Simulation summary

Task: estimate the r²SCAN with HSE06 band edges result for Sc on La's site in La2ScAlO6 (P21/c).
Answer: unpaired electrons (charge +2) 0.00, unpaired electrons (charge 0) 0.00 and unpaired electrons (charge -1) 1

Q: What does r²SCAN with HSE06 band edges give for K-site Sr in hexagonal K₂HfH₆ (P-62m) (remark: further charges may be stable)?
A: The unpaired electrons (charge +1) is 0.00 and the unpaired electrons (charge 0) is 1.

Task: estimate the r²SCAN+rVV10 with HSE06 band edges result for an Al vacancy defect in cubic Al₄SbAs₃ (P-43m) (remark: further charges may be stable).
Answer: unpaired electrons (charge +3) 0.00, unpaired electrons (charge +1) 0.00, unpaired electrons (charge -1) 0.00 and unpaired electrons (charge -2) 1

Task: estimate the r²SCAN+rVV10 with HSE06 band edges result for Cd-site Co in rhombohedral Cd₄TeSe₃ (R3m) (site 3a at 0 0 0).
Answer: unpaired electrons (charge 0) 3

Q: What does r²SCAN with HSE06 band edges give for Al on Ti's site in La2MgTiO6 (P21/c)?
A: The unpaired electrons (charge +1) is 0.00, the unpaired electrons (charge 0) is 1 and the unpaired electrons (charge -1) is 0.00.

Task: estimate the r²SCAN with HSE06 band edges result for Hf-site Al in rutile hafnium oxide.
Answer: unpaired electrons (charge 0) 1 and unpaired electrons (charge -1) 0.00

Q: What does r²SCAN with HSE06 band edges give for Mg-site Li in tetragonal MgGa₂SiAs₄ (I-42m) (remark: further charges may be stable)?
A: The unpaired electrons (charge 0) is 1 and the unpaired electrons (charge -1) is 0.00.

Q: What does r²SCAN with HSE06 band edges give for Sb-site N in tetragonal Hf₂ZrPt₄Sb₄ (I-42m) (site 4e at 0 0 0.27) (remark: further charges may be stable)?
A: The unpaired electrons (charge 0) is 0.00, the unpaired electrons (charge -1) is 1 and the unpaired electrons (charge -2) is 0.00.

Task: estimate the r²SCAN with HSE06 band edges result for C-site Co in β-silicon carbide (remark: further charges may be stable).
Answer: unpaired electrons (charge +2) 1, unpaired electrons (charge +1) 0.00 and unpaired electrons (charge 0) 1

Task: estimate the r²SCAN with HSE06 band edges result for an O self-interstitial in monoclinic AgMoO₂(PO₄) (P2₁/c).
Answer: unpaired electrons (charge +1) 1, unpaired electrons (charge 0) 0.00 and unpaired electrons (charge -2) 0.00

Q: What does r²SCAN with HSE06 band edges give for O-site Cl in layered lithium niobite?
A: The unpaired electrons (charge +1) is 0.00 and the unpaired electrons (charge 0) is 1.

Q: What does r²SCAN with HSE06 band edges give for Be-site Cu in tetragonal BeCN₂ (I-42d)?
A: The unpaired electrons (charge +1) is 2, the unpaired electrons (charge 0) is 1 and the unpaired electrons (charge -1) is 0.00.

Q: What does r²SCAN with HSE06 band edges give for B on As's site in cristobalite-type BAsO4 (I-4) (remark: further charges may be stable)?
A: The unpaired electrons (charge 0) is 2, the unpaired electrons (charge -1) is 1 and the unpaired electrons (charge -2) is 0.00.

Q: What does r²SCAN+rVV10 with HSE06 band edges give for a Rb vacancy defect in orthorhombic Cs₂RbInP₂ (Ibam)?
A: The unpaired electrons (charge 0) is 1 and the unpaired electrons (charge -1) is 0.00.

Task: estimate the r²SCAN+rVV10 with HSE06 band edges result for Sb-site O in chalcopyrite-ordered Ga₂SbAs (remark: further charges may be stable).
Answer: unpaired electrons (charge 0) 1 and unpaired electrons (charge -1) 0.00

Q: What does r²SCAN with HSE06 band edges give for Bi-site Sn in monoclinic BiSb₃O₉ (P2₁/m)?
A: The unpaired electrons (charge +1) is 0.00, the unpaired electrons (charge 0) is 1 and the unpaired electrons (charge -1) is 0.00.